Calculated properties

When C<sub>11</sub>H<sub>10</sub>CrO<sub>3</sub> [P2<sub>1</sub>/m] is calculated with r2SCAN+rVV10 shifted to the HSE06 gap, the n<sub>b</sub>(589 nm) is 1.90, the 589 nm refractive index along an indicatrix axis inclined at 31° to a is 1.91 and the n (λ = 589 nm, E at 22° to c) is 2.00.

When AuCl [P4<sub>2</sub>/ncm] is calculated with r2SCAN+rVV10 shifted to the HSE06 gap, the ordinary-ray index of refraction at a wavelength of 589 nm is 2.48 and the refractive index n in the crystallographic c direction at λ = 589 nm is 2.26.

When Cs2PbI3Cl [Immm] is calculated with r2SCAN shifted to the HSE06 gap+SOC, the index of refraction for a-polarized light (589 nm) is 1.92, the n<sub>b</sub>(589 nm) is 2.30 and the refractive index n in the crystallographic c direction at λ = 589 nm is 2.18.

When Rb<sub>2</sub>LiVCl<sub>6</sub> [C2/m] is calculated with r2SCAN+U+rVV10 shifted to the HSE06 gap, the 589 nm refractive index along an indicatrix axis inclined at 22° to a is 1.76, the n(589 nm, E nearly ⊥ ac) is 1.77 and the n (λ = 589 nm, E at 21° to c) is 1.78.

When SrSnSiO<sub>5</sub> [C2/c] is calculated with r2SCAN shifted to the HSE06 gap, the 589 nm refractive index along an indicatrix axis inclined at 10° to a is 1.75, the n (λ = 589 nm, E at 13° to c) is 1.76 and the n<sub>b</sub>(589 nm) is 1.79.

We ran r2SCAN shifted to the HSE06 gap on Ba<sub>2</sub>Ta<sub>6</sub>O<sub>15</sub>(SeO<sub>3</sub>)<sub>2</sub> [C2/m] and found that its refractive index n in the crystallographic c direction at λ = 589 nm is 1.99, its refractive index at 589 nm normal to the bc plane is 2.07 and its n<sub>b</sub>(589 nm) is 2.09.

We ran r2SCAN+rVV10 shifted to the HSE06 gap on KAgBeBr<sub>4</sub> [P2<sub>1</sub>/m] and found that its n<sub>b</sub>(589 nm) is 1.86, its n (λ = 589 nm, E at 45° to c) is 1.87 and its 589 nm refractive index along an indicatrix axis inclined at 28° to a is 1.90.

When CdAu<sub>2</sub>O<sub>4</sub> [I4<sub>1</sub>/a] is calculated with r2SCAN shifted to the HSE06 gap, the ordinary-ray index of refraction at a wavelength of 589 nm is 2.57 and the refractive index n in the crystallographic c direction at λ = 589 nm is 2.78.